According to r²SCAN, orthorhombic Mo₂Ni₆Ir in Fmmm, No. 69 has an electric field gradient (EFG) Vzz at molybdenum nuclei of 2.90 ×10²¹ V/m², an absolute value of eQV_zz/h at the molybdenum nucleus of 1.54 MHz and a highest nuclear quadrupole resonance frequency of molybdenum of 0.460 MHz.
According to r2SCAN+U+rVV10, rhombohedral BaMoCl₆ in R-3, No. 148 has an electron density-of-states effective mass of 0.85 mₑ, an effective density of states for electrons at T = 300 K of 2e+19 cm⁻³, a splitting between the lowest CB and the next like-spin CB of 2.64 eV, an exchange splitting between the conduction band minima of the two spin channels of 1.31 eV, a hole effective mass of 2.7 mₑ and a density of states effective mass of holes of 4.1 mₑ.
At the PET-OMAD-S (machine-learned potential) level, monoclinic Ti₃Si₄Ge₂ in C2, No. 5 shows a volume of 14.3 Å³/atom.
According to PET-MAD-S 1.6 (machine-learned potential), the (110) surface of BSi2As in I-42d (3.6 Å film) has a surface formation energy of 1.24 J/m2.
At the r²SCAN level, tetragonal ErTi₂Ga₄ in I4/mmm, No. 139 shows a maximum atomic-sphere spin moment excluding 4f moments of 0.74 μB.
According to r2SCAN+SOC, tetragonal Mg₂InTaN₄ in I-42m, No. 121 has a spin-orbit-induced spin splitting in the valence band of 0.00 meV and a CB spin splitting of 4 meV.
According to vdW-DF2, hexagonal BaCuSb in P-6m2, No. 187 has a lowest zone-center optical phonon frequency (negative if imaginary) of 71.18 cm^-1.
According to HSE, tetragonal NaSr₂SbO in P4/mmm, No. 123 has a theoretical Eg (direct) of 0.99 eV, a theoretical band gap with SOC of 0.87 eV and a theoretical smallest direct gap including spin–orbit coupling (SOC) of 0.87 eV.